Calculated properties

| Crystal | Symmetry | Method | Net magnetic moment [μB/formula unit] |
|---|---|---|---|
| magnetoplumbite-type SrFe$_{12}$O$_{19}$ | - | r²SCAN | 20.00 |
| LaAsTe | Pnma | r²SCAN | 0.00 |
| LuRhPtSi | Cmcm | r²SCAN | 0.00 |
| Rb2Gd2Sb2Se9 | C2/m | r2SCAN+rVV10 | 0.00 |